[GGA-PBE] Na₂Gd₂MgS₅ (Cmcm, no. 63): cell volume = 977.2 Å³, number of formula units Z = 4, volume per atom = 24.43 Å³
[GGA-PBEsol] cubic perovskite BaNbO3 (Pm-3m): cell volume = 67.60 Å³, number of atoms in the cell = 5
[r²SCAN] LaRh₂Si₂ (Fmmm, no. 69): cell volume (Z = 4) = 352.1 Å³
[GGA-PBEsol] Cr2B3 (Cmcm): cell volume (Z = 4) = 153.0 Å³, volume per atom = 7.650 Å³
[PET-OMat-S (machine-learned potential)] Ag₂Al₂Se₃S (C2, no. 5): cell volume (16 atoms) = 388.4 Å³
[GGA-PBE] CdHgCo₄O₈ (F4̄3m, no. 216): cell volume = 610.2 Å³, number of formula units Z = 4
[GGA-PBEsol] WRh2Ga (I4/mmm): cell volume (Z = 2) = 112.5 Å³, volume per atom = 14.07 Å³
[RPBE] La₂CdSn (Amm2, no. 38): cell volume = 268.9 Å³, number of formula units Z = 2
[PET-OMat-S (machine-learned potential)] Ti₂Mn₂VNiAl₂ (P4̄m2, no. 115) (remark: doubtful: it relaxed to a cell whose proportions differ from the given one's by over 8%): cell volume (Z = 1) = 108.3 Å³
[r²SCAN] RbNa2Zn3As3 (P63/mmc): cell volume (Z = 2) = 427.7 Å³, volume per atom = 23.76 Å³
[DFT-LDA] L12 NbZn3 (Pm-3m): cell volume (Z = 1) = 56.74 Å³, volume per atom = 14.19 Å³
[r2SCAN+rVV10] Pb₃HgBr₆ (P3̄m1, no. 164): cell volume (20 atoms) = 700.6 Å³
[GGA-PBE] AlCu (Pm3̄m, no. 221): cell volume (Z = 1) = 26.86 Å³
[r²SCAN] AgLuO₂ (I4₁/amd, no. 141): cell volume = 219.4 Å³, number of formula units Z = 4
[PET-OMAD-S (machine-learned potential)] WRu₃ (R3̄m, no. 166): cell volume (hexagonal axes, 12 atoms) = 169.9 Å³
[r²SCAN] KAlSiO₄ (I4̄, no. 82): cell volume (14 atoms) = 215.2 Å³
[GGA-PBEsol] MoPt3Al2 (P4/mmm): cell volume = 86.53 Å³, number of atoms in the cell = 6
[r²SCAN] Co₅Si₃ (P6₃/mcm, no. 193): cell volume (Z = 2) = 174.9 Å³, volume per atom = 10.93 Å³
[PBE+U] KVF₄ (Pmmn, no. 59): cell volume (24 atoms) = 371.8 Å³
[GGA-PBEsol] AlNbO₄ (P2/c, no. 13): cell volume = 120.2 Å³, number of atoms in the cell = 12
[PET-MAD-S 1.6 (machine-learned potential)] Pb₃S₂Se (P3̄m1, no. 164): cell volume (6 atoms) = 166.0 Å³
[r²SCAN] VNbCN (Pmm2, no. 25): cell volume = 40.19 Å³, number of atoms in the cell = 4
[mBEEF] In₄AlAs₄Sb (R3m, no. 160): cell volume (hexagonal axes) = 857.5 Å³, number of formula units Z = 3, volume per atom = 28.58 Å³
[PBE+D3] Ga₃NAs₂ (Imm2, no. 44): cell volume = 226.4 Å³, number of formula units Z = 2, volume per atom = 18.86 Å³